Calculated properties

interface of MgxZn1−xO (x = 0.25) with MgxZn1−xO (x = 0.375), (0001) orientation, at the in-plane lattice constant of ZnO / HSE06 with spin–orbit coupling (remark: this method failed a lab check: barrier for holes) / band offset VBM(Mg0.25Zn0.75O) − VBM(Mg0.375Zn0.625O) 0.121 eV
Cs2YGaI6 (Fm-3m) / r2SCAN+rVV10 / energy above hull (E_hull) 57 meV per atom / cohesive energy (E_coh) 3.20 eV per atom / volumetric mass density 4.32 g/cm^3 / formation energy per atom including spin-orbit coupling -1.416 eV per atom
rock-salt KBr (Fm-3m) / r2SCAN+rVV10 / energy above hull (E_hull) 0.0 meV per atom / cohesive energy (E_coh) 3.18 eV per atom / volumetric mass density 2.83 g/cm^3 [measured: cohesive energy 3.05 eV per atom, density 2.75 g/cm³ (NaCl type, 293 K, X-ray)]
KMgPdCl6 (C2) / r2SCAN+rVV10 / average electron effective mass 17.00 m0